Simulation summary

RS-DDH run on Li6OSI2 (Fm-3m) finished: calculated smallest direct gap = 5.097 eV
r2SCAN meta-GGA run on Sc6GeSi2Se3 (C2/m, #12) finished: resistivity times mean free path along worst axis = 53.0 ×10⁻¹⁶ Ω m²